YSc3C2Se2 [P3m1] was studied in r2SCAN, where its elastic constant (C11) equals 220 GPa, its elastic constant (C12) equals 68.4 GPa, its elastic constant (C13) equals 58.4 GPa, its elastic constant (C33) equals 246 GPa, its elastic constant (C44) equals 83.3 GPa and its elastic constant (C14) equals -5.6 GPa.
Within r2SCAN, La2Ir3ZnGa4 [#115] is found to have an elastic constant (C11) of 143 GPa, an elastic constant (C12) of 113 GPa, an elastic constant (C13) of 115 GPa, an elastic constant (C33) of 161 GPa, an elastic constant (C44) of 38.0 GPa and an elastic constant (C66) of 8.9 GPa.
ZrCo6Ga6 [#71] was studied in r2SCAN, where its elastic constant (C44) equals 69.8 GPa, its elastic constant (C55) equals 88.4 GPa and its elastic constant (C66) equals 76.0 GPa.
Y3MoB7 [Cmcm] was studied in r2SCAN, where its elastic constant (C11) equals 331 GPa, its elastic constant (C12) equals 90.2 GPa, its elastic constant (C13) equals 81.0 GPa, its elastic constant (C22) equals 318 GPa, its elastic constant (C23) equals 88.9 GPa and its elastic constant (C33) equals 385 GPa.
Within r2SCAN, Sc4As3Se [#221] is found to have an elastic constant (C11) of 211 GPa, an elastic constant (C12) of 33.5 GPa and an elastic constant (C44) of 51.0 GPa.
Within r2SCAN, V3SiN [Cmcm] is found to have an elastic constant (C11) of 380 GPa, an elastic constant (C12) of 169 GPa, an elastic constant (C13) of 172 GPa, an elastic constant (C22) of 322 GPa, an elastic constant (C23) of 154 GPa and an elastic constant (C33) of 465 GPa.
Within r2SCAN, Lu4Zr3O12 [#2] is found to have an elastic constant (C44) of 94.9 GPa, an elastic constant (C55) of 93.2 GPa, an elastic constant (C66) of 96.0 GPa, an elastic constant (C14) of -11.2 GPa, an elastic constant (C15) of -0.5 GPa and an elastic constant (C16) of 4.0 GPa.
MnCoRhGe [#216] was studied in r2SCAN, where its elastic constant (C11) equals 266 GPa, its elastic constant (C12) equals 164 GPa and its elastic constant (C44) equals 110 GPa.
GeF2 [#62] was studied in r²SCAN+rVV10, where its elastic constant (C11) equals 36.2 GPa, its elastic constant (C12) equals 12.3 GPa, its elastic constant (C13) equals 8.4 GPa, its elastic constant (C22) equals 63.5 GPa, its elastic constant (C23) equals 8.9 GPa and its elastic constant (C33) equals 30.0 GPa.
Within r2SCAN, Ho3WB7 [#63] is found to have an elastic constant (C11) of 362 GPa, an elastic constant (C12) of 95.5 GPa, an elastic constant (C13) of 87.4 GPa, an elastic constant (C22) of 336 GPa, an elastic constant (C23) of 94.9 GPa and an elastic constant (C33) of 410 GPa.
Within r2SCAN, TaRu2P [#62] is found to have an elastic constant (C11) of 491 GPa, an elastic constant (C12) of 193 GPa, an elastic constant (C13) of 169 GPa, an elastic constant (C22) of 390 GPa, an elastic constant (C23) of 207 GPa and an elastic constant (C33) of 482 GPa.
Within r2SCAN, Bi3ZrNbO9 [#4] is found to have an elastic constant (C11) of 155 GPa, an elastic constant (C12) of 28.7 GPa, an elastic constant (C13) of 47.1 GPa, an elastic constant (C22) of 143 GPa, an elastic constant (C23) of 33.4 GPa and an elastic constant (C33) of 106 GPa.
Ba8Rh3Ag [#166] was studied in r²SCAN+rVV10, where its elastic constant (C11) equals 30.2 GPa, its elastic constant (C12) equals 11.8 GPa, its elastic constant (C13) equals 8.8 GPa, its elastic constant (C33) equals 10.9 GPa, its elastic constant (C44) equals 5.2 GPa and its elastic constant (C14) equals 1.6 GPa.
BaBi2Mo4O16 [C2/c] was studied in r2SCAN, where its elastic constant (C11) equals 89.5 GPa, its elastic constant (C12) equals 33.6 GPa, its elastic constant (C13) equals 23.2 GPa, its elastic constant (C22) equals 98.2 GPa, its elastic constant (C23) equals 27.3 GPa and its elastic constant (C33) equals 60.7 GPa.
C12H13NO2 [#4] was studied in r²SCAN+rVV10, where its elastic constant (C44) equals 5.5 GPa, its elastic constant (C55) equals 6.5 GPa, its elastic constant (C66) equals 6.5 GPa, its elastic constant (C15) equals -0.3 GPa, its elastic constant (C25) equals -0.9 GPa and its elastic constant (C35) equals -1.0 GPa.
Within r²SCAN+rVV10, C16H28Cl2N4PdS2 [#2] is found to have an elastic constant (C11) of 22.9 GPa, an elastic constant (C12) of 8.5 GPa, an elastic constant (C13) of 4.3 GPa, an elastic constant (C22) of 16.3 GPa, an elastic constant (C23) of 7.0 GPa and an elastic constant (C33) of 29.0 GPa.
Bi2MgSnO6 [#146] was studied in r2SCAN, where its elastic constant (C11) equals 195 GPa, its elastic constant (C12) equals 101 GPa, its elastic constant (C13) equals 34.5 GPa, its elastic constant (C33) equals 140 GPa, its elastic constant (C44) equals 41.4 GPa and its elastic constant (C14) equals 20.7 GPa.
V2MnNi9 [#123] was studied in r2SCAN, where its elastic constant (C11) equals 314 GPa, its elastic constant (C12) equals 171 GPa, its elastic constant (C13) equals 172 GPa, its elastic constant (C33) equals 308 GPa, its elastic constant (C44) equals 143 GPa and its elastic constant (C66) equals 148 GPa.
Within r²SCAN+U, Cs2VF6 [#63] is found to have an elastic constant (C44) of 11.5 GPa, an elastic constant (C55) of 10.5 GPa and an elastic constant (C66) of 16.5 GPa.
Within r²SCAN+rVV10 and r²SCAN, NH4BAsO4F [#9] is found to have an elastic constant (C11) of 71.6 GPa, an elastic constant (C12) of 41.4 GPa, an elastic constant (C13) of 21.8 GPa, an elastic constant (C22) of 107 GPa, an elastic constant (C23) of 19.7 GPa and an elastic constant (C33) of 53.0 GPa.
Sc2PdSi [#11] was studied in r2SCAN, where its elastic constant (C44) equals 69.9 GPa, its elastic constant (C55) equals 40.8 GPa, its elastic constant (C66) equals 78.0 GPa, its elastic constant (C15) equals 13.5 GPa, its elastic constant (C25) equals 1.8 GPa and its elastic constant (C35) equals -2.7 GPa.
LaOS [#64] was studied in r2SCAN, where its elastic constant (C11) equals 141 GPa, its elastic constant (C12) equals 57.4 GPa, its elastic constant (C13) equals 57.3 GPa, its elastic constant (C22) equals 169 GPa, its elastic constant (C23) equals 66.6 GPa and its elastic constant (C33) equals 170 GPa.
Within r2SCAN, ordered TiGe0.5Si1.5 [#20] is found to have an elastic constant (C11) of 306 GPa, an elastic constant (C12) of 22.7 GPa, an elastic constant (C13) of 90.0 GPa, an elastic constant (C22) of 304 GPa, an elastic constant (C23) of 30.2 GPa and an elastic constant (C33) of 398 GPa.
Within r2SCAN, Sr3Ag2Al7 [#166] is found to have an elastic constant (C11) of 112 GPa, an elastic constant (C12) of 31.9 GPa, an elastic constant (C13) of 35.8 GPa, an elastic constant (C33) of 125 GPa, an elastic constant (C44) of 43.3 GPa and an elastic constant (C14) of -3.5 GPa.
Within r2SCAN, Co3RhAl4 [#123] is found to have an elastic constant (C11) of 310 GPa, an elastic constant (C12) of 131 GPa, an elastic constant (C13) of 121 GPa, an elastic constant (C33) of 364 GPa, an elastic constant (C44) of 145 GPa and an elastic constant (C66) of 152 GPa.
ScZrNi2 [#38] was studied in r2SCAN, where its elastic constant (C44) equals 23.4 GPa, its elastic constant (C55) equals 49.8 GPa and its elastic constant (C66) equals 55.7 GPa.
Within r2SCAN, CaAsN [#11] is found to have an elastic constant (C44) of 37.5 GPa, an elastic constant (C55) of 31.7 GPa, an elastic constant (C66) of 45.9 GPa, an elastic constant (C15) of 11.5 GPa, an elastic constant (C25) of 5.7 GPa and an elastic constant (C35) of 7.1 GPa.
Within r²SCAN+rVV10, ordered Hg0.75Zn0.25S [#215] is found to have an elastic constant (C11) of 79.1 GPa, an elastic constant (C12) of 59.9 GPa and an elastic constant (C44) of 24.5 GPa.
Within r2SCAN, Y3Zn2Ga4 [#12] is found to have an elastic constant (C44) of 68.9 GPa, an elastic constant (C55) of 39.6 GPa, an elastic constant (C66) of 72.7 GPa, an elastic constant (C15) of -22.2 GPa, an elastic constant (C25) of 8.9 GPa and an elastic constant (C35) of -24.7 GPa.
BaTeS3 [#33] was studied in r²SCAN+rVV10 and r²SCAN, where its elastic constant (C44) equals 14.2 GPa, its elastic constant (C55) equals 16.5 GPa and its elastic constant (C66) equals 20.4 GPa.
C11H7ClN4O [#2] was studied in r²SCAN+rVV10, where its elastic constant (C24) equals 0.5 GPa, its elastic constant (C25) equals 1.5 GPa, its elastic constant (C26) equals -0.2 GPa, its elastic constant (C34) equals 4.9 GPa, its elastic constant (C35) equals -0.6 GPa and its elastic constant (C36) equals 2.6 GPa.
Within r2SCAN, Ni5PdS8 [#216] is found to have an elastic constant (C11) of 161 GPa, an elastic constant (C12) of 83.2 GPa and an elastic constant (C44) of 44.1 GPa.